When Al2CuPd in Fm-3m, No. 225 is calculated with GGA-PBEsol, the conventional cell volume is 216.5 Å³ and the number of formula units Z is 4.